Zr5Sn3B (P63/mcm) was studied in r2SCAN meta-GGA, where its Sn-site Vzz equals -13.6 ×10²¹ V/m², its Sn-site field-gradient asymmetry parameter equals 0.76, its B-site Vzz equals 0.44 ×10²¹ V/m², its B-site field-gradient asymmetry parameter equals 0.00, its B NQCC (absolute value) equals 0.430 MHz and its B NQR frequency ν_NQR (highest line) equals 0.215 MHz. weberite-type Ag₂MgInF₇ was studied in r2SCAN meta-GGA, where its ΔEf equals -2.5 eV atom⁻¹. MoFe2Pt8 (C2/m) was studied in r2SCAN with spin–orbit coupling, where its spin magnetisation equals 0.59 T. Within r2SCAN+rVV10 with HSE06 band edges, iron(110) on a tantalum pentoxide (100) (B-type pentoxide type) substrate is found to have an n-type SBH of 1.09 eV. Within r2SCAN meta-GGA, Y₃MgCu₈ (R3m) is found to have an absorption cross section per unit volume of a small sphere in water from 400 to 700 nm of 21 μm²/μm³ and an absorption cross section per unit volume of a small sphere in water from 700 to 1350 nm of 4.9 μm²/μm³. LaMgSi₂ (I4₁/amd) was studied in r2SCAN meta-GGA, where its root-mean-square displacement of lanthanum along the c axis at 298 K equals 0.072 Å, its u_rms,⊥c(La, 298 K) equals 0.076 Å, its root-mean-square displacement of magnesium along the c axis at 298 K equals 0.093 Å, its u_rms,⊥c(Mg, 298 K) equals 0.098 Å, its root-mean-square displacement of silicon along the c axis at 298 K equals 0.072 Å and its u_rms,⊥c(Si, 298 K) equals 0.088 Å. Within r2SCAN meta-GGA, NaHgBF₄ (C2/m) is found to have a ΔEf of -2.6 eV atom⁻¹. Within r2SCAN meta-GGA, NbPd₈ (I4/mmm) is found to have a V/N of 15 A^3/atom. Sr₂YbNbO₆ (P2₁/c) was studied in r2SCAN0, where its ΔEf equals -3.4 eV atom⁻¹. Within SevenNet-0 (machine-learned potential), BaPdPO₆ (P312) is found to have an elastic constant C44 of 36.60 GPa, a Hill-averaged Poisson ratio of 0.334, a speed of sound (longitudinal, polycrystalline) of 5.407 km s⁻¹, a polycrystalline shear wave velocity of 2.699 km s⁻¹ and a Debye temperature from elastic wave velocities of 374.2 K. Ca₂LaFeO₆ (R-3) was studied in B3LYP (remark: not the ground state), where its computed widest DOS gap near the Fermi level EF equals 2.811 eV, its computed electronic gap between occupied and empty levels equals 2.811 eV and its maximum spin magnetic moment on a single atom equals 2.712 Bohr magnetons. Ti₃Nb₃CN₅ (P3m1) was studied in r2SCAN meta-GGA, where its mass per unit volume equals 6.812 g/cm3, its nearest-neighbor distance averaged over all atoms equals 2.156 Å, its a-axis lattice constant equals 3.054 Å, its c-axis length equals 15.22 Å and its average Nb-site bond length (6 nearest neighbors) equals 2.204 Å. Within r2SCAN+rVV10, Ba₅YO₆ (C2/m) is found to have a rigidity modulus of 43 GPa and a Young's modulus (Y) of 111 GPa. Within r2SCAN+rVV10, LiSn₂SbTe₄ (P2/m) is found to have a N_5s(EF) of Sn in states/(eV·Sn atom) of 0.035, a N_5p(EF) of Sn in states/(eV·Sn atom) of 0.091, a N_5s(EF) of Sb in states/(eV·Sb atom) of 0.002, a N_5p(EF) of Sb in states/(eV·Sb atom) of 0.21, a N_5s(EF) of Te in states/(eV·Te atom) of 0.009 and a N_5p(EF) of Te in states/(eV·Te atom) of 0.057. AgH2OCl (Pmma) (-1% biaxial strain in the (001) plane) was studied in r2SCAN meta-GGA, where its median optical transition energy E_med equals 9.267 eV, its energy relative to the unstrained structure equals 0.356 meV per atom and its mean in-plane stress σ∥ (positive = tensile) equals -0.298 GPa. tetragonal diiron boride(100) (half a layer of B termination above Fe) was studied in r2SCAN meta-GGA, where its E_surf equals 3.0 J/m^2. Within r2SCAN with spin–orbit coupling, 3R-molybdenum ditelluride (R3m) is found to have a SOC-induced valence-band spin splitting of 0.00 meV and a CB spin splitting of 21 meV. A Si–vacancy defect pair (Si_Ga–V_O) in IGZO (InGaZnO₄) (P2/m) (ordered mixed crystal) was studied in HSE06 hybrid DFT, where its E_bind (> 0 is attractive) for Si_Ga⁺ + V_O²⁺ ⇌ (Si_Ga-V_O)³⁺ equals -0.23 eV and its E_bind (> 0 is attractive) for Si_Ga⁺ + V_O⁰ ⇌ (Si_Ga-V_O)⁺ equals 0.32 eV. manganese(II) metaphosphate (MnP₂O₆) (C2/c) was studied in r2SCAN+U, where its net magnetic moment μ equals 0.3 μ_B/atom. Within r2SCAN+rVV10, AgMgSnSe₄ (Imma) is found to have a DOS at the Fermi level of 0.35 per eV per atom. Within HSE06 hybrid DFT, W₃Fe₅ (P4/mmm) (external pressure of 4.5 GPa) (remark: without LO-TO splitting) is found to have a highest phonon wavenumber at q = 0 (without LO–TO splitting) of 329 cm-1. Within r2SCAN+rVV10, In₅Bi₂ (C2/m) is found to have an ε2 at 3 eV excluding the intraband (Drude) term of 10 and an ε2 at 5 eV excluding the intraband (Drude) term of 3.0. Y₄Sb₃Te (Pmmm) was studied in r2SCAN+rVV10, where its DOS at the Fermi level equals 0.25 per eV per atom. Within r2SCAN+U+rVV10, cubic LaCuO₃(110) (remark: may be polar) is found to have an E_surf of 2.1 J/m^2. Conduction electrons in Mg₂CdZnSe₄ (I-42m) was studied in r2SCAN with spin–orbit coupling, where its peak τ-scaled power factor σS²/τ at room temperature equals 1.7 ×10¹⁰ W/(m K² s), its peak τ-scaled power factor σS²/τ at 600 K equals 4.6 ×10¹⁰ W/(m K² s) and its peak τ-scaled power factor σS²/τ at 900 K equals 8.2 ×10¹⁰ W/(m K² s). Rb₂ZrI₄Br₂ (I4/mmm) was studied in r2SCAN+rVV10, where its ΔEf equals -1.5 eV atom⁻¹. Within r2SCAN meta-GGA, Al₁₁O₁₅N (P1) (remark: signs depend on the cell's orientation) is found to have an ionic Pockels coefficient r12 of 0.11 pm/V, an ionic Pockels coefficient r33 of 0.04 pm/V, an ionic Pockels coefficient r61 of 0.03 pm/V, an ionic Pockels coefficient r43 of -0.04 pm/V, an ionic Pockels coefficient r22 of 0.03 pm/V and an ionic Pockels coefficient r51 of -0.02 pm/V. Within r2SCAN meta-GGA, Ti₄AgC₃ (P6₃/mmc) is found to have a V/N of 12 A^3/atom. Nb₃Ru₄Ge (R-3m) was studied in r2SCAN meta-GGA, where its N_4d(EF) of Nb in states/(eV·Nb atom) equals 0.88, its N_4d(EF) of Ru in states/(eV·Ru atom) equals 0.67, its N_4s(EF) of Ge in states/(eV·Ge atom) equals 0.046 and its N_4p(EF) of Ge in states/(eV·Ge atom) equals 0.12. Cu₃TeS₃Cl (R3m) was studied in r2SCAN meta-GGA, where its frequency of the most intense IR-active phonon equals 177 cm-1, its intensity of the strongest IR band equals 344 km/mol, its total intensity of the IR-active modes equals 707 km/mol and its frequency of the highest polar LO mode equals 354 cm-1. Within r2SCAN+U, ilmenite-type MnGeO3 (R-3) is found to have a computed energy band gap of 2.6 eV. Within r2SCAN+U, Mn2F5 (C2/c) is found to have a net magnetic moment μ of 0.0 μ_B/atom.